Calculated properties

At the HSE level, NaLaEuF6 in P3 shows a theoretical band-gap energy of 3.22 eV.
At the HSE12s level, Hg3Cd3SSe5 in P3m1 shows a theoretical band-gap energy of 0.65 eV.
At the r2SCAN+rVV10 level, KNa2TaS4 in Pmn2_1 shows a theoretical band-gap energy of 3.03 eV.
At the r²SCAN level, Y6NiRh5 in Cmmm shows a theoretical band-gap energy of 0.00 eV.
According to HSE, HTeSe2 in C2/m has a theoretical band-gap energy of 0.00 eV.
According to HSE, LuInBr6 in C2 has a theoretical band-gap energy of 3.78 eV.
At the HSE level, Rb3MnH8 in P6_3mc shows a theoretical band-gap energy of 3.49 eV.
According to B3LYP, AlSb in F-43m (on the r2SCAN+rVV10 structure) has a theoretical band-gap energy of 2.36 eV. Measurements on it find a band gap of 1.65 eV (300 K).
At the rev-vdW-DF2 level, a 2D sheet of LaHCl2 in R3m (2 layers) shows a theoretical band-gap energy of 4.03 eV.
At the r2SCAN+D3(BJ) level, SiBiS3 in P-31m shows a theoretical band-gap energy of 1.00 eV.
According to r2SCAN+U, TiW18O38 in C2 has a theoretical band-gap energy of 0.00 eV.
According to HSE06+D3, C6H7FO3 in P1 (at 1 GPa) has a theoretical band-gap energy of 6.80 eV.